Computed values

1. tetragonal RuO₂(110)/orthorhombic BaTiO₃(100): r2SCAN+rVV10 shortest nearest-neighbor distance across the interface 1.87 Å, potential step due to the interface dipole -0.18 eV
2. Fm-3m Cu(100) on R-3c NdAlO3(01-12), fit 2: r2SCAN+rVV10 shortest nearest-neighbor distance across the interface 2.08 Å